Simulation summary

- SnSO₄ in P1̄, no. 2: r2SCAN+rVV10 vibrational entropy (50 K) 19.2 J/(mol K), vibrational entropy (100 K) 49.2 J/(mol K), vibrational entropy (200 K) 97.2 J/(mol K), vibrational entropy (298 K) 134.4 J/(mol K), vibrational entropy (600 K) 216.0 J/(mol K), vibrational entropy (1000 K) 285.6 J/(mol K) [expt.: SnSO4 (Pnma): standard entropy 33.12 cal/(mol K) (298 K)]